Computed values

## ThPtGa in P-62m, dilute Sb solute
DFT (r2SCAN) results
remark: it replaces Ga
solution energy E_sol at solute saturation: 0.82 eV
volume change: 8.8 Å³ per solute atom

## chromium monogermanide in P2₁3, dilute As impurity
DFT (r2SCAN) results
remark: it replaces Ge
solution energy E_sol at solute saturation: 0.61 eV
volume change: 1.2 Å³ per solute atom